First-principles data

tetragonal BaSrBe$_4$N$_4$ (I422) (temperature: 300) was studied in DFT-PBEsol, where its largest principal value of the PBEsol BTE lattice thermal conductivity tensor at 300 K equals 10.91 W/(m K), its smallest eigenvalue of the κ$_{lat}$ tensor at T = 300 K (PBEsol) equals 2.92 W/(m K), its lattice thermal conductivity anisotropy ratio (max/min) at 300 K in PBEsol equals 3.7, its PBEsol-BTE mean phonon thermal conductivity at 300 K neglecting phonon-isotope scattering equals 8.27 W/(m K), its average phonon linewidth-to-frequency ratio at 300 K from the Boltzmann transport equation with PBEsol equals 2.0 % and its phonon mean free path at 50% cumulative lattice thermal conductivity at 300 K (BTE, PBEsol) equals 9.9 nm.

orthorhombic OsSb$_2$ (Pnnm) (temperature: 300) was studied in DFT-PBEsol, where its largest principal value of the PBEsol BTE lattice thermal conductivity tensor at 300 K equals 26.78 W/(m K), its smallest eigenvalue of the κ$_{lat}$ tensor at T = 300 K (PBEsol) equals 23.24 W/(m K), its lattice thermal conductivity anisotropy ratio (max/min) at 300 K in PBEsol equals 1.2, its PBEsol-BTE mean phonon thermal conductivity at 300 K neglecting phonon-isotope scattering equals 25.34 W/(m K), its average phonon linewidth-to-frequency ratio at 300 K from the Boltzmann transport equation with PBEsol equals 0.3 % and its phonon mean free path at 50% cumulative lattice thermal conductivity at 300 K (BTE, PBEsol) equals 72.5 nm.

Within DFT-PBEsol, monoclinic CsCo$_2$NbSe$_6$ (C2) (temperature: 300) is found to have a largest principal value of the PBEsol BTE lattice thermal conductivity tensor at 300 K of 1.69 W/(m K), a PBEsol-BTE mean phonon thermal conductivity at 300 K neglecting phonon-isotope scattering of 1.16 W/(m K), a relative contribution of four-phonon processes to the scattering of heat-carrying modes at 300 K, from the Boltzmann transport equation with the PBEsol functional of 12 % and a phonon mean free path at 50% cumulative lattice thermal conductivity at 300 K (BTE, PBEsol) of 12.3 nm.